Calculated properties

Task: estimate the r2SCAN meta-GGA result for a-B12Co66Fe22 (remark: a learned potential made the glass; this method failed its lab check).
Answer: lattice component of the thermal conductivity at 300 K 0.97 W/m·K

Q: What does r2SCAN meta-GGA give for a-B31Co56W13 (remark: a learned potential made the glass; this method failed its lab check)?
A: The lattice component of the thermal conductivity at 300 K is 0.66 W/m·K.

Task: estimate the r2SCAN meta-GGA result for a-B20Co20Fe55Y5 (remark: a learned potential made the glass; this method failed its lab check).
Answer: lattice component of the thermal conductivity at 300 K 0.81 W/m·K

Task: estimate the r2SCAN meta-GGA result for a-B19Ni81 (remark: a learned potential made the glass; this method failed its lab check).
Answer: lattice component of the thermal conductivity at 300 K 1 W/m·K

Q: What does r2SCAN meta-GGA give for a-B13Fe74Sc13 (remark: a learned potential made the glass; this method failed its lab check)?
A: The lattice component of the thermal conductivity at 300 K is 0.86 W/m·K.

Q: What does r2SCAN meta-GGA give for a-Mo0.7Co0.3 (remark: a learned potential made the glass; some cells are partly ordered; this method failed its lab check)?
A: The lattice component of the thermal conductivity at 300 K is 0.79 W/m·K.

Task: estimate the r2SCAN meta-GGA result for amorphous Fe70Co18B12 (remark: a learned potential made the glass; this method failed its lab check).
Answer: lattice component of the thermal conductivity at 300 K 1 W/m·K

Q: What does r2SCAN meta-GGA give for a-Fe59Mn17Mo8Ta16 (remark: a learned potential made the glass; some cells are partly ordered; this method failed its lab check)?
A: The lattice component of the thermal conductivity at 300 K is 0.62 W/m·K.

Task: estimate the r2SCAN meta-GGA result for a-B24Fe66Si10 (remark: a learned potential made the glass; this method failed its lab check).
Answer: lattice component of the thermal conductivity at 300 K 0.89 W/m·K

Task: estimate the r2SCAN meta-GGA result for a-B20Co31Cr10Fe39 (remark: a learned potential made the glass; this method failed its lab check).
Answer: lattice component of the thermal conductivity at 300 K 0.89 W/m·K